First-principles data

TiGe2(111) (Fddd) grown on Cu2SiS3(010) (Cc) by r2SCAN+rVV10 -> smallest cross-interface atomic separation 2.37 Å, potential step due to the interface dipole -0.76 eV
Nb2B3(010) (Cmcm) grown on KO(010) (Cmce) by r2SCAN+rVV10 -> smallest cross-interface atomic separation 1.99 Å, potential step due to the interface dipole 1.37 eV
Ni2Ge(001) (Pnma) grown on ZnWO4(110) (P2/c) by r2SCAN+rVV10 -> smallest cross-interface atomic separation 1.88 Å, potential step due to the interface dipole -1.51 eV
TaSi2(10-10) (P6_422) grown on Ca3SnO(110) (Pm-3m) by r2SCAN+rVV10 -> smallest cross-interface atomic separation 2.79 Å, potential step due to the interface dipole 1.58 eV
SiO2(10-10) (P3_221) grown on AlF3(0001) (R-3c), lattice match 3 by r2SCAN+rVV10 -> smallest cross-interface atomic separation 1.64 Å
AuSn4(001) (Ccce) grown on BaAu2O4(101) (I4_1/a) by r2SCAN+rVV10 -> smallest cross-interface atomic separation 2.12 Å, potential step due to the interface dipole 0.98 eV
SrCN2(01-12) (R-3m) grown on Pb2ZrTiO6(100) (I4mm) [perovskite (110)], lattice match 2 by r2SCAN+rVV10 -> smallest cross-interface atomic separation 2.29 Å
IrO2(100) (P4_2/mnm) grown on Lu2WO6(001) (P2/c) by r2SCAN+rVV10 -> smallest cross-interface atomic separation 1.97 Å